Computed values

TaRu4Al3 (#123) | LDA | unit cell volume: 107.8 Å³ | number of atoms in the cell: 8 | volume per atom: 13.48 Å³
BaScAu2Ga2 (#164) | WC | unit cell volume (Z = 1): 136.3 Å³ | volume per atom: 22.71 Å³
dolomite CaMg(CO3)2 (R-3) | optB88-vdW | unit cell volume (hexagonal axes, Z = 3): 321.9 Å³ | volume per atom: 10.73 Å³
Cd3ZnTe2Se2 (#35) | PET-OMAD-S (machine-learned potential) | unit cell volume (16 atoms): 472.3 Å³ | volume per atom: 29.52 Å³